FSbSrZn (P4/nmm, tetragonal) was studied in DFT-r2SCAN, where its unit-cell volume equals 174.7 Å³ and its number of formula units Z equals 2.
Within PBEsol+U, Br6Cs2W (Fm-3m, cubic) is found to have a unit-cell volume of 1175 Å³ and a number of formula units Z of 4.
Within DFT-PBE, CsHgI3 (P4_332, cubic) is found to have a unit-cell volume of 2107 Å³ and a number of atoms in the cell of 20.
Within DFT-r2SCAN, Ac3BrO4 (Cm, monoclinic) is found to have a unit-cell volume (Z = 2) of 351.7 Å³ and a volume per atom of 21.98 Å³.
Fe2Y (P6_3/mmc, hexagonal) was studied in SevenNet-l3i5 (machine-learned potential), where its unit-cell volume equals 196.0 Å³ and its number of atoms in the cell equals 12.
Bi4O18Si5Sn (Pm, monoclinic) was studied in r2SCANh, where its unit-cell volume equals 401.0 Å³ and its number of formula units Z equals 1.
ScPd2Si2 (P4/nmm) was studied in DFT-r2SCAN, where its unit-cell volume (10 atoms) equals 161.1 Å³.
Within revTPSS, AlB2-type TaB2 (P6/mmm) is found to have a unit-cell volume (Z = 1) of 27.18 Å³.